Computed values

LuPtSn in P-62m by PET-OMat-S (machine-learned potential) => cell volume 190.9 Å³, number of atoms in the cell 9
ScBiS2 in C2/c by PET-OMAD-S (machine-learned potential) => unit cell volume 381.2 Å³, number of formula units Z 4